First-principles data

With PBEsol+DMFT at 600 K with a fixed double counting, we obtain for Fe$_{3}$Pd$_{13}$ (Amm2) a magnetic ions' share of the states at the poorer edge of the gap by DMFT, taken as 0 if there is no gap or a wide band sets it of 0.00 %.

With DFT (r2SCAN), we obtain for CaYPtSi3 (Imm2) a calculated band gap with spin-orbit coupling of 0.00 eV.

With DFT (r2SCAN), we obtain for Ag$_{4}$ClF$_{3}$ (Pmmn) an energy above hull of 17 meV/atom, a cohesive energy of 2.94 eV/atom and a density of 6.72 g/cm³.

Calculations on Ce$_{3}$Tl$_{3}$Se$_{2}$STe$_{3}$ (Cm) with DFT (PBEsol) yield a formation energy of -1.08 eV per atom.

Calculations on Nb2NiRh3 (Cmmm) with DFT (r2SCAN) yield an interband ε2 (3 eV) of 29 and an interband ε2 (5 eV) of 9.8.

Calculations on Ti$_{3}$Rh$_{2}$Ga$_{3}$ (P$\bar{6}$2m) with DFT (r2SCAN) yield a mean Bader basin volume (Ti) of 10.1 Å³, a mean Bader basin volume (Rh) of 19.9 Å³ and a mean Bader basin volume (Ga) of 18.1 Å³.

With DFT (PBEsol), we obtain for LiCoIrSi (R$\bar{3}$m) (2:2 superlattice) a calculated band gap of 0.00 eV.

With r²SCAN+rVV10, we obtain for CuMg$_{2}$ScTe$_{4}$ (I$\bar{4}$) a volume of 31.7 Å³ per atom.

With LDA+U, we obtain for CsNaZnS2 (I-4m2) a volume of 23.6 Å³ per atom.

Calculations on K$_{2}$CdF$_{4}$ (Pbam) with r²SCAN shifted to the HSE06 gap yield a refractive index at 589 nm (along a) of 1.45, a refractive index at 589 nm (along b) of 1.45 and a refractive index at 589 nm (along c) of 1.46.

With DFT (r2SCAN), we obtain for CsBiF$_{4}$ (Cmcm) an electrons per atom (filled shells, F 2p) of 5.7 and a band centre from the valence band top (filled shells, F 2p) of -3.35 eV.

Calculations on CaAcMg$_{2}$ (Fm$\bar{3}$m) with DFT (r2SCAN) yield a reflectance (450 nm) of 59 %, a reflectance (550 nm) of 55 %, a reflectance (633 nm) of 58 % and a reflectance (650 nm) of 57 %.